Computed values

* HfCr₅Ga₂ (space group P4̄m2, no. 115): HSE06 frequency of the lowest Γ-point optical mode (negative values denote imaginary frequencies) 128.9 cm^-1
* Bi3SbTe6 (space group R-3m), F on Te's site, site 3a at 0 0 0, in the growth that favours it most: r²SCAN+rVV10 with HSE06 band edges energy of defect formation with the Fermi level at the gap centre 1.25 eV
* Mg₅MnRh₆ (space group Cmmm, no. 65): r²SCAN net magnetic moment μ 0.00 Bohr magnetons per atom
* Fe₃Al₂Si₃ (space group P1̄, no. 2), H interstitial (Hᵢ), in the growth that favours it most: r²SCAN with HSE06 band edges (remark: further charges may be stable) charge-state +1 formation energy (E_F at the VB maximum) 1.00 eV, charge-state 0 formation energy (E_F at the VB maximum) 1.45 eV
* SmCu₂Ge₂ (space group I4/mmm, no. 139): r²SCAN elastic constant C11 196 GPa, elastic constant C12 53.6 GPa, elastic constant C13 77.3 GPa, elastic constant C33 179 GPa, elastic constant C44 69.2 GPa, elastic constant C66 54.8 GPa
* Ti5TaCo6 (space group Immm): r²SCAN + spin-orbit coupling spin magnetization 0.45 T
* K₃NaNp₂Te₆ (space group C2/m, no. 12): r²SCAN+rVV10 shifted to the HSE06 gap computed offset of the absorption onset above the band gap 0.07 eV, absorption threshold for vertical transitions at α = 10 μm⁻¹ 2.08 eV, α_direct at λ = 589 nm 12 per μm, maximum theoretical PV efficiency for a 0.5-micrometer-thick absorber (direct absorption only) 26.7 %
* CoRuIr3 (space group C2/m): r²SCAN absolute value of eQV_zz/h at the ruthenium nucleus 8.70 MHz
* stibiocolumbite (NbSbO₄), H interstitial (Hᵢ), in the growth that favours it most: r²SCAN with HSE06 band edges energy of defect formation with the Fermi level at the gap centre 0.39 eV
* TlFe2PdCl8 (space group C2/m): r²SCAN+U+rVV10 ΔE_hull 104 meV per atom, theoretical density 3.72 g/cm3, SOC-corrected formation energy -0.907 eV/atom
* Li(111)/Ta₂C(0001) stack, fit 4: r²SCAN+rVV10 ideal work of separation (W_sep) 2.36 J/m2, shortest distance across the interface 2.93 Å, Φ(film) − Φ(substrate) -2.18 eV
* BaNpNbO6 (space group P-31c): r²SCAN shifted to the HSE06 gap refractive index for 589 nm light polarised normal to the c axis 2.13, refractive index for 589 nm light polarised parallel to the c-axis 1.87